First-principles data

We ran r2SCAN meta-GGA on LaThN2I [Cmcm, #63] and found that its conventional cell volume (20 atoms) is 493.0 Å³. We ran r²SCAN+rVV10 on SnBiSe3 [P2_1/m, #11] and found that its conventional cell volume (10 atoms) is 275.5 Å³ and its volume per atom is 27.55 Å³. We ran r²SCAN+U on Al2V3O6 [C2/m, #12] and found that its conventional cell volume (Z = 2) is 211.4 Å³. We ran r2SCAN meta-GGA on NiAs-type CuSn [P6_3/mmc, #194] and found that its conventional cell volume is 74.36 Å³ and its number of atoms in the cell is 4. When ZnMn3O4 [P-43m] is calculated with r²SCAN+U, the conventional cell volume (Z = 1) is 103.1 Å³ and the volume per atom is 12.89 Å³. We ran HSE06 hybrid DFT on PrYO2 [R-3m] and found that its conventional cell volume (hexagonal axes) is 239.0 Å³ and its number of formula units Z is 3. When Ti4S4TeSe3 [P3m1, #156] is calculated with PBE+D3(BJ), the conventional cell volume is 240.5 Å³ and the number of atoms in the cell is 12. We ran PET-MAD-S 1.6 (machine-learned potential) on Al3P2Sb [Imm2] and found that its conventional cell volume (12 atoms) is 278.2 Å³. We ran DFT (PBEsol) on LaScInN3 [Imm2, #44] and found that its conventional cell volume is 173.3 Å³ and its number of atoms in the cell is 12. We ran r²SCAN+D3(BJ) on carbon dioxide (CO2) [C2/c, #15] (remark: doubtful) and found that its conventional cell volume is 182.8 Å³ and its number of atoms in the cell is 12. When CsTlF3 [Fm-3m, #225] is calculated with r²SCAN+rVV10, the conventional cell volume is 856.0 Å³ and the number of formula units Z is 8. We ran HSEsol on CaAg7BeAl7Te16 [P2, #3] and found that its conventional cell volume is 960.3 Å³, its number of formula units Z is 1 and its volume per atom is 30.01 Å³. When MgZrSb [P4/nmm, #129] is calculated with r²SCAN+rVV10, the conventional cell volume is 138.2 Å³, the number of atoms in the cell is 6 and the volume per atom is 23.04 Å³. When iridium(III) sulfide (Ir2S3) [Pbcn, #60] is calculated with r2SCAN meta-GGA, the conventional cell volume (Z = 4) is 316.6 Å³ and the volume per atom is 15.83 Å³. When BaZnSbF [P4/nmm, #129] is calculated with DFT (PBEsol), the conventional cell volume (Z = 2) is 186.3 Å³ and the volume per atom is 23.29 Å³. We ran r2SCAN meta-GGA on Sc3HfZn4 [P4/mmm, #123] and found that its conventional cell volume (Z = 1) is 145.9 Å³. We ran DFT (PBEsol) on Rb2PdF3Br [Amm2, #38] and found that its conventional cell volume is 314.0 Å³ and its number of atoms in the cell is 14. When In3P2As [P3m1, #156] is calculated with rSCAN, the conventional cell volume is 159.2 Å³ and the number of formula units Z is 1. We ran PET-OMAD-S (machine-learned potential) on Zn4TeSe2S [P-42m, #111] and found that its conventional cell volume (8 atoms) is 183.1 Å³ and its volume per atom is 22.88 Å³. When SrGa5 [P6/mmm, #191] is calculated with PET-OMat-S (machine-learned potential), the conventional cell volume is 131.6 Å³, the number of formula units Z is 1 and the volume per atom is 21.93 Å³. When K2PdBr5 [P4/m] is calculated with r2SCAN meta-GGA, the conventional cell volume (16 atoms) is 530.2 Å³. When Si2ZrTiO8 [Pmm2] is calculated with vdW-DF-cx, the conventional cell volume is 188.9 Å³ and the number of formula units Z is 1. When Zr2V3Mn [R-3m, #166] is calculated with DFT (PBEsol), the conventional cell volume (hexagonal axes) is 277.3 Å³ and the number of formula units Z is 3. We ran MACE-MPA-0 (machine-learned potential) on Cu3Rh4Ge2 [P-3m1] and found that its conventional cell volume (9 atoms) is 120.9 Å³. When Zr3Ge [P4_2/n, #86] is calculated with r2SCAN meta-GGA, the conventional cell volume (Z = 8) is 675.5 Å³. When Ba4Sr3Ca4 [C2/m, #12] is calculated with r2SCAN meta-GGA, the conventional cell volume (22 atoms) is 1180 Å³ and the volume per atom is 53.63 Å³. We ran PET-OMAD-S (machine-learned potential) on CaPtWO6 [P312, #149] and found that its conventional cell volume (9 atoms) is 116.2 Å³. When In2GaN3 [P3m1, #156] is calculated with PET-MAD-S 1.6 (machine-learned potential), the conventional cell volume is 85.06 Å³, the number of atoms in the cell is 6 and the volume per atom is 14.18 Å³. We ran PET-OMat-S+D3(BJ) (machine-learned potential) on Sb3AsS2Se4 [Cm] and found that its conventional cell volume is 494.0 Å³ and its number of formula units Z is 2. We ran r²SCAN+D3(BJ) on LiHgBr3 [C2/m, #12] and found that its conventional cell volume is 578.1 Å³ and its number of formula units Z is 4. When Sn3GeN2 [P6_3/mmc, #194] is calculated with SOGGA11, the conventional cell volume (12 atoms) is 202.7 Å³. When EuCdGeS4 [Ama2] is calculated with revPBE+D3, the conventional cell volume (Z = 4) is 636.7 Å³ and the volume per atom is 22.74 Å³.